ScCoC (space group P42/mmc), AFM stacking of FM (001) layers | r2SCAN-L (remark: doubtful: it includes the strain energy of another functional's geometry) | relative energy (reference: run with ferromagnetic initial moments): 28.98 meV per Co atom